When VZnBr4 [C2/m, No. 12] (at the lattice parameters of VCdBr4) is calculated with r²SCAN+D3(BJ), the lowest zone-centre optic mode frequency (negative when imaginary) is 64.33 cm^-1.